Compound, Space group, Functional, Gravimetric heat capacity at constant volume (298 K) [J/(g K)]
Ag₂AlGaO₄, "I-4, tetragonal", r2SCAN meta-GGA, 0.411
As₃Ga₃In₂S₃, "Pmm2, orthorhombic", r2SCAN+rVV10, 0.332
GeMgNiO₄, "Imma, orthorhombic", r2SCAN+U, 0.575
F₄FrLa, "Pnma, orthorhombic", r2SCAN meta-GGA, 0.314
B₅F₃O₇Pb, "Cmc2₁, orthorhombic", r2SCAN meta-GGA, 0.517
sodium lutetium sulfide, "R-3m, rhombohedral", r2SCAN meta-GGA, 0.354
B₃Be₃F₄LiO₉Sr₃, "R3m, rhombohedral", r2SCAN meta-GGA, 0.677
I₂OTa, "C2/m, monoclinic", r2SCAN+rVV10, 0.201
monoclinic Na3YCl6, P21/c, r2SCAN+rVV10, 0.640